First-principles data

compound & symmetry & theory & result \\
\hline
HfMoMn$_4$ & F$\bar{4}$3m, cubic & r²SCAN & intraband plasma frequency 1.69 eV; rms electron group velocity at E$_F$ 1.63 ×10⁵ m/s; bulk resistivity × electron mean free path 30.9 ×10⁻¹⁶ Ω m² \\
VMnNi$_4$ & C2/m, monoclinic & r²SCAN & intraband plasma frequency 3.91 eV; rms electron group velocity at E$_F$ 2.81 ×10⁵ m/s; bulk resistivity × electron mean free path 10.5 ×10⁻¹⁶ Ω m²; lowest free-carrier plasma energy 3.41 eV; ω$_p$,max 4.33 eV; best-axis ρλ 8.83 ×10⁻¹⁶ Ω m² \\
FeNi6Rh & P-6m2 & r²SCAN & intraband plasma frequency 5.28 eV; rms electron group velocity at E$_F$ 3.61 ×10⁵ m/s; bulk resistivity × electron mean free path 9.15 ×10⁻¹⁶ Ω m²; lowest free-carrier plasma energy 5.07 eV; ω$_p$,max 5.38 eV; best-axis ρλ 8.92 ×10⁻¹⁶ Ω m² \\
Sc7Sn3N2 & I4/mmm & r²SCAN & intraband plasma frequency 2.30 eV; rms electron group velocity at E$_F$ 2.72 ×10⁵ m/s; bulk resistivity × electron mean free path 26.0 ×10⁻¹⁶ Ω m²; lowest free-carrier plasma energy 1.41 eV; ω$_p$,max 2.64 eV; best-axis ρλ 19.8 ×10⁻¹⁶ Ω m² \\
SrCoO$_3$ & R$\bar{3}$m, rhombohedral & r2SCAN+U & intraband plasma frequency 3.62 eV; rms electron group velocity at E$_F$ 4.83 ×10⁵ m/s; lowest free-carrier plasma energy 3.61 eV; ω$_p$,max 3.65 eV \\
La$_8$ZnBi$_5$ & I$\bar{4}$, tetragonal & r2SCAN+rVV10 & intraband plasma frequency 1.46 eV; rms electron group velocity at E$_F$ 1.64 ×10⁵ m/s; bulk resistivity × electron mean free path 40.6 ×10⁻¹⁶ Ω m²; lowest free-carrier plasma energy 1.16 eV; ω$_p$,max 1.59 eV; best-axis ρλ 35.0 ×10⁻¹⁶ Ω m² \\
Zr$_6$CoZn & I4/mmm, tetragonal & r²SCAN & intraband plasma frequency 3.38 eV; rms electron group velocity at E$_F$ 3.33 ×10⁵ m/s; bulk resistivity × electron mean free path 15.1 ×10⁻¹⁶ Ω m²; lowest free-carrier plasma energy 2.36 eV; ω$_p$,max 3.79 eV; best-axis ρλ 12.2 ×10⁻¹⁶ Ω m² \\
Zr$_4$Mn$_2$In$_5$ & P2/m, monoclinic & r²SCAN & intraband plasma frequency 2.98 eV; rms electron group velocity at E$_F$ 3.81 ×10⁵ m/s; bulk resistivity × electron mean free path 23.0 ×10⁻¹⁶ Ω m²; lowest free-carrier plasma energy 1.98 eV; ω$_p$,max 4.10 eV; best-axis ρλ 13.2 ×10⁻¹⁶ Ω m² \\
Rh$_5$Zn$_2$Al & I4/mmm, tetragonal & r²SCAN & intraband plasma frequency 4.37 eV; rms electron group velocity at E$_F$ 3.90 ×10⁵ m/s; bulk resistivity × electron mean free path 10.7 ×10⁻¹⁶ Ω m²; lowest free-carrier plasma energy 3.82 eV; ω$_p$,max 4.62 eV; best-axis ρλ 9.87 ×10⁻¹⁶ Ω m² \\
Ni$_5$Rh$_5$Pt$_2$ & C2/m, monoclinic & r²SCAN & intraband plasma frequency 4.70 eV; rms electron group velocity at E$_F$ 3.30 ×10⁵ m/s; bulk resistivity × electron mean free path 8.66 ×10⁻¹⁶ Ω m²; lowest free-carrier plasma energy 4.08 eV; ω$_p$,max 4.99 eV; best-axis ρλ 7.61 ×10⁻¹⁶ Ω m² \\
PdAu$_3$Al & C2/m, monoclinic & r²SCAN & intraband plasma frequency 5.59 eV; rms electron group velocity at E$_F$ 8.29 ×10⁵ m/s; bulk resistivity × electron mean free path 14.0 ×10⁻¹⁶ Ω m²; lowest free-carrier plasma energy 5.27 eV; ω$_p$,max 5.75 eV; best-axis ρλ 12.1 ×10⁻¹⁶ Ω m² \\
Zr$_4$Ni$_2$S & C2/m, monoclinic & r²SCAN & intraband plasma frequency 3.27 eV; rms electron group velocity at E$_F$ 3.50 ×10⁵ m/s; bulk resistivity × electron mean free path 17.0 ×10⁻¹⁶ Ω m²; lowest free-carrier plasma energy 2.38 eV; ω$_p$,max 4.09 eV; best-axis ρλ 11.7 ×10⁻¹⁶ Ω m² \\
YPt$_3$B & P2$_1$/m, monoclinic & r²SCAN & intraband plasma frequency 3.32 eV; rms electron group velocity at E$_F$ 5.28 ×10⁵ m/s; bulk resistivity × electron mean free path 25.6 ×10⁻¹⁶ Ω m²; lowest free-carrier plasma energy 2.10 eV; ω$_p$,max 4.12 eV; best-axis ρλ 17.8 ×10⁻¹⁶ Ω m² \\
Sr$_2$PdCu$_4$Si$_3$ & P$\bar{4}$m2, tetragonal & r²SCAN & intraband plasma frequency 4.70 eV; rms electron group velocity at E$_F$ 6.04 ×10⁵ m/s; bulk resistivity × electron mean free path 14.0 ×10⁻¹⁶ Ω m²; lowest free-carrier plasma energy 2.67 eV; ω$_p$,max 5.44 eV; best-axis ρλ 10.6 ×10⁻¹⁶ Ω m² \\
Hf3Pd4 & R-3 & r²SCAN & intraband plasma frequency 2.94 eV; rms electron group velocity at E$_F$ 3.22 ×10⁵ m/s; bulk resistivity × electron mean free path 19.6 ×10⁻¹⁶ Ω m²; lowest free-carrier plasma energy 2.63 eV; ω$_p$,max 3.47 eV; best-axis ρλ 14.5 ×10⁻¹⁶ Ω m² \\
La2Co3Ru & Cm & r²SCAN & intraband plasma frequency 1.78 eV; rms electron group velocity at E$_F$ 1.69 ×10⁵ m/s; bulk resistivity × electron mean free path 29.4 ×10⁻¹⁶ Ω m²; lowest free-carrier plasma energy 1.53 eV; ω$_p$,max 1.95 eV; best-axis ρλ 26.5 ×10⁻¹⁶ Ω m² \\
MgTi4 & Immm & r²SCAN & intraband plasma frequency 1.95 eV; rms electron group velocity at E$_F$ 1.89 ×10⁵ m/s; bulk resistivity × electron mean free path 25.8 ×10⁻¹⁶ Ω m²; lowest free-carrier plasma energy 1.17 eV; ω$_p$,max 2.50 eV; best-axis ρλ 16.4 ×10⁻¹⁶ Ω m² \\
ZrTi$_4$N$_2$ & R$\bar{3}$m, rhombohedral & r²SCAN & intraband plasma frequency 2.76 eV; rms electron group velocity at E$_F$ 2.07 ×10⁵ m/s; bulk resistivity × electron mean free path 15.0 ×10⁻¹⁶ Ω m²; lowest free-carrier plasma energy 1.33 eV; ω$_p$,max 3.25 eV; best-axis ρλ 11.0 ×10⁻¹⁶ Ω m² \\
LaNiGa6 & P4/mmm & r²SCAN & intraband plasma frequency 4.87 eV; rms electron group velocity at E$_F$ 8.25 ×10⁵ m/s; bulk resistivity × electron mean free path 18.2 ×10⁻¹⁶ Ω m²; lowest free-carrier plasma energy 3.59 eV; ω$_p$,max 5.40 eV; best-axis ρλ 15.1 ×10⁻¹⁶ Ω m² \\
Sc$_5$CoNi$_2$In$_2$ & P4/mbm, tetragonal & r²SCAN & intraband plasma frequency 2.36 eV; rms electron group velocity at E$_F$ 2.56 ×10⁵ m/s; bulk resistivity × electron mean free path 25.1 ×10⁻¹⁶ Ω m²; lowest free-carrier plasma energy 2.20 eV; ω$_p$,max 2.64 eV; best-axis ρλ 23.0 ×10⁻¹⁶ Ω m² \\
Pt$_3$Sb$_2$ & P$\bar{3}$m1, trigonal & r²SCAN & intraband plasma frequency 5.73 eV; rms electron group velocity at E$_F$ 7.87 ×10⁵ m/s; bulk resistivity × electron mean free path 13.1 ×10⁻¹⁶ Ω m²; lowest free-carrier plasma energy 5.21 eV; ω$_p$,max 5.97 eV; best-axis ρλ 11.8 ×10⁻¹⁶ Ω m² \\
Zr$_3$Pd$_3$Al$_2$ & P6$_3$/mcm, hexagonal & r²SCAN & intraband plasma frequency 2.77 eV; rms electron group velocity at E$_F$ 2.70 ×10⁵ m/s; bulk resistivity × electron mean free path 18.8 ×10⁻¹⁶ Ω m²; lowest free-carrier plasma energy 2.25 eV; ω$_p$,max 3.60 eV; best-axis ρλ 12.8 ×10⁻¹⁶ Ω m² \\
CuScAs2 & I4/mmm & r²SCAN & intraband plasma frequency 5.20 eV; rms electron group velocity at E$_F$ 9.84 ×10⁵ m/s; bulk resistivity × electron mean free path 20.3 ×10⁻¹⁶ Ω m²; lowest free-carrier plasma energy 1.50 eV; ω$_p$,max 6.28 eV; best-axis ρλ 14.2 ×10⁻¹⁶ Ω m² \\
ErRuGa3 & Pm-3m & r²SCAN & intraband plasma frequency 3.65 eV; rms electron group velocity at E$_F$ 5.20 ×10⁵ m/s; bulk resistivity × electron mean free path 20.5 ×10⁻¹⁶ Ω m² \\
MgAu$_8$Al$_2$ & P$\bar{1}$, triclinic & r²SCAN & intraband plasma frequency 5.63 eV; rms electron group velocity at E$_F$ 9.94 ×10⁵ m/s; bulk resistivity × electron mean free path 16.3 ×10⁻¹⁶ Ω m²; lowest free-carrier plasma energy 5.14 eV; ω$_p$,max 5.90 eV; best-axis ρλ 14.7 ×10⁻¹⁶ Ω m² \\
MgHf$_4$Ru$_5$ & P4/mmm, tetragonal & r²SCAN & intraband plasma frequency 4.82 eV; rms electron group velocity at E$_F$ 6.11 ×10⁵ m/s; bulk resistivity × electron mean free path 13.9 ×10⁻¹⁶ Ω m²; lowest free-carrier plasma energy 4.81 eV; ω$_p$,max 4.83 eV; best-axis ρλ 12.7 ×10⁻¹⁶ Ω m² \\
MnPtCu$_4$ & C2/m, monoclinic & r²SCAN & intraband plasma frequency 5.25 eV; rms electron group velocity at E$_F$ 6.32 ×10⁵ m/s; bulk resistivity × electron mean free path 11.8 ×10⁻¹⁶ Ω m²; lowest free-carrier plasma energy 4.38 eV; ω$_p$,max 6.08 eV; best-axis ρλ 9.04 ×10⁻¹⁶ Ω m² \\
MgZr$_2$Cu$_6$ & P6/mmm, hexagonal & r²SCAN & intraband plasma frequency 4.74 eV; rms electron group velocity at E$_F$ 4.86 ×10⁵ m/s; bulk resistivity × electron mean free path 11.4 ×10⁻¹⁶ Ω m²; lowest free-carrier plasma energy 4.15 eV; ω$_p$,max 5.76 eV; best-axis ρλ 7.69 ×10⁻¹⁶ Ω m² \\
V$_4$CoPt$_5$ & Pmmm, orthorhombic & r²SCAN & intraband plasma frequency 2.93 eV; rms electron group velocity at E$_F$ 2.54 ×10⁵ m/s; bulk resistivity × electron mean free path 17.3 ×10⁻¹⁶ Ω m²; lowest free-carrier plasma energy 2.45 eV; ω$_p$,max 3.17 eV; best-axis ρλ 13.4 ×10⁻¹⁶ Ω m² \\
D022-ScAl$_3$ & I4/mmm, tetragonal & r²SCAN & intraband plasma frequency 6.20 eV; rms electron group velocity at E$_F$ 7.44 ×10⁵ m/s; bulk resistivity × electron mean free path 9.67 ×10⁻¹⁶ Ω m²; lowest free-carrier plasma energy 5.82 eV; ω$_p$,max 6.89 eV; best-axis ρλ 7.75 ×10⁻¹⁶ Ω m² \\
Pr2WC2 & P42/mnm & r²SCAN & intraband plasma frequency 2.36 eV; rms electron group velocity at E$_F$ 2.56 ×10⁵ m/s; bulk resistivity × electron mean free path 25.8 ×10⁻¹⁶ Ω m²; lowest free-carrier plasma energy 1.51 eV; ω$_p$,max 2.68 eV; best-axis ρλ 20.9 ×10⁻¹⁶ Ω m² \\
Y$_2$NiPt$_3$Si$_4$ & P$\bar{4}$m2, tetragonal & r²SCAN & intraband plasma frequency 4.77 eV; rms electron group velocity at E$_F$ 5.52 ×10⁵ m/s; bulk resistivity × electron mean free path 12.6 ×10⁻¹⁶ Ω m²; lowest free-carrier plasma energy 3.74 eV; ω$_p$,max 5.21 eV; best-axis ρλ 10.5 ×10⁻¹⁶ Ω m² \\